DFT results

r2SCAN+rVV10 predicts that tetragonal ZnGeAs2 (110) on monoclinic Cu2GeSe3 (010) has a work of separation per unit area of 1.42 J m⁻², a minimum distance across the interface d_min of 2.34 Å and a dipole potential step across the interface of -0.307 eV.
r2SCAN+rVV10 predicts that Pm-3m SrHg(110) on Im-3m W(110) has a work of separation per unit area of 2.28 J m⁻², a minimum distance across the interface d_min of 2.86 Å and a junction contact potential of -2.04 eV.
r2SCAN+rVV10 gives cubic VN (100) on monoclinic Ni5Ge3 (100) a work of separation per unit area of 2.33 J m⁻², a minimum distance across the interface d_min of 1.85 Å and a junction contact potential of -1.14 eV.
r2SCAN+rVV10 predicts that hexagonal LiPd (10-11) on hexagonal Hf (0001) has a work of separation per unit area of 3.33 J m⁻², a minimum distance across the interface d_min of 2.59 Å and a junction contact potential of -0.893 eV.
r2SCAN+rVV10 predicts that hexagonal MnTe (10-10) on hexagonal GdInO3 (10-10) has a work of separation per unit area of 0.33 J m⁻², a minimum distance across the interface d_min of 3.04 Å and a dipole potential step across the interface of -0.21 eV.
r2SCAN+rVV10 gives cubic NiAl (110) on cubic BeS (110) (remark: this method failed a lab check: work of separation) a work of separation per unit area of 0.669 J m⁻².
r2SCAN+rVV10 gives Fm-3m Au(100) on I-43d Bi4Ge3O12(110) (remark: this method failed a lab check: work of separation) a work of separation per unit area of 0.921 J m⁻².
r2SCAN+rVV10 predicts that rhombohedral AlF3 (11-20) on tetragonal BaTiO3 (110) has a work of separation per unit area of 1.45 J m⁻², a minimum distance across the interface d_min of 1.82 Å and a dipole potential step across the interface of 3.29 eV.
r2SCAN+rVV10 gives MAX-phase V2GaC (0001) on fcc Ag (111) a work of separation per unit area of 3.54 J m⁻², a minimum distance across the interface d_min of 2.83 Å and a junction contact potential of 0.419 eV.
r2SCAN+rVV10 predicts that β-Ta2N (0001) on cubic SrN2O6 (111) (remark: this method failed a lab check: work of separation) has a work of separation per unit area of 6.78 J m⁻².
r2SCAN+rVV10 predicts that Mo(110) on Sc2O3(110) (bixbyite structure) (remark: this method failed a lab check: a work of adhesion's change between two substrates) has an interface separation energy of 1.64 J m⁻², a Wad (capped at 2γ_metal) of 1.64 J m⁻² and a Young–Dupré contact angle of 121 °.
r2SCAN+rVV10 gives TiN(001) on Ta-ended Ta2B(001) (CuAl2 structure) an interface separation energy of 3.69 J m⁻², a Young–Dupré contact angle of 0 ° and an interface spacing of 2.26 Å.
r2SCAN+rVV10 gives fcc Ac (110) on cubic SrF2 (110), lattice match 2 (remark: this method failed a lab check: work of separation) a work of separation per unit area of 1.12 J m⁻².
r2SCAN+rVV10 predicts that cubic CoSi2 (111) on rutile IrO2 (110), lattice match 2 has a work of separation per unit area of 3.21 J m⁻², a minimum distance across the interface d_min of 1.65 Å and a junction contact potential of -0.885 eV.
r2SCAN+rVV10 gives orthorhombic GdAlO3 (100) on orthorhombic YFeO3 (100) a work of separation per unit area of 3.43 J m⁻², a minimum distance across the interface d_min of 1.91 Å and a dipole potential step across the interface of 0.202 eV.
r2SCAN+rVV10 predicts that monoclinic ZrTe3 (001) on hcp Lu (10-10) has a work of separation per unit area of 2.13 J m⁻², a minimum distance across the interface d_min of 2.87 Å and a junction contact potential of 1.44 eV.